Q: What does r2SCAN+rVV10 give for La$_3$CuN [P4/mbm, #127]?
A: The L* (CIELAB colour) is 76, the a* coordinate in CIELAB color space is 0.00, the CIE 1976 b* coordinate is 9 and the chroma in the CIE L*a*b* colour space is 9.

Q: What does DFT-r2SCAN give for FePd$_5$Zn$_4$ [P4/mmm, #123]?
A: The L* (CIELAB colour) is 81, the a* coordinate in CIELAB color space is 3, the CIE 1976 b* coordinate is 8 and the chroma in the CIE L*a*b* colour space is 8.